Formula  Space group  System  Functional  Remark  Result
wurtzite aluminum nitride  P63mc  lithium-for-aluminum substitution next to a carbon-for-nitrogen substitution (LiAl–CN)  HSE06  C_N–Li_Al(+4) can rearrange into a lower defect; C_N–Li_Al(+4) may not be converged; C_N–Li_Al can rearrange into a lower defect  net spin moment (charge +4) 1 μB
Ag2In2Te3S  C2  -  AMSET (on r2SCAN's bands)  -  mobility of electrons in the cell 968.0 cm²/(V s); mobility of holes in the cell 70.7 cm²/(V s)
Al2 Re1 Si6 W8  I4mm  -  r2SCAN  -  density 12.85 g/cm³; energy above competing phases 36 meV/atom; cohesive energy 6.48 eV/atom; states at Fermi level 0.24 per eV per atom
Mn1 O1 Sc3  Pm-3m  -  r2SCAN  -  bulk modulus 98 GPa
CaAgIn  Pnma  -  r2SCAN  -  field gradient Vzz (In) -7.56 ×10²¹ V/m²; field gradient's asymmetry (In) 0.94; quadrupole coupling size (In) 141 MHz; highest NQR line (In) 21.8 MHz
Zr2I4BrCl  Pm  at 1.5 GPa  rev-vdW-DF2  -  density of states within about 0.2 eV of the Fermi level 0.455 states/eV per atom
TbSb  Fm-3m  (111) surface, ending in half a plane of Tb over Sb  r2SCAN+rVV10  -  outer atoms move out from slab middle (Tb) -0.50 Å
C8H8N2S  P-1  -  HSE06  -  theoretical band gap 2.95 eV
HfFe3P2  C2/m  -  r2SCAN  -  magnetic moment 0.06 μB per atom
C7H6NNaO3S2  P212121  -  r2SCAN+rVV10 shifted to the HSE06 gap  -  refractive index at long wavelengths 1.84; electronic permittivity 3.37; refractive index at 589 nm 1.90; birefringence at long wavelengths 0.219; birefringence at 589 nm 0.271; Abbe number 15
B1 Ga1 Mn1(100) surface  Cmmm  t_film = 8.4 Å  PBEsol  -  magnetic moment 0.33 μB per atom
Cu3 O14 V4 Zn1  P1  -  HSE06  -  sizes of the largest moments within atomic spheres (Cu) 0.76 μB
Cd1 Mg2 S2 Se1  Cmc21  lithium-for-cadmium substitution (LiCd)  the study of a defect (r2SCAN+rVV10, against HSE06's band edges, with one trapped carrier's self-interaction removed)  -  defect's formation energy in mid-gap, under the growth that favours it 0.32 eV
FeB-type manganese monoboride  Pnma  -  r2SCAN  -  rms displacement along one axis at 0 K (Mn) 0.034 Å; rms displacement along one axis at 0 K (B) 0.053 Å
Sc2NiIrAl4  Amm2  (102) surface, ending in half a plane of Sc over Al  r2SCAN  -  work function 3.98 eV
spinel AgInCr4S8  -  T = 300 K  r2SCAN  -  median free path (heat carriers) 150 nm; median speed (heat carriers) 2.6 km/s; median lifetime (heat carriers) 59 ps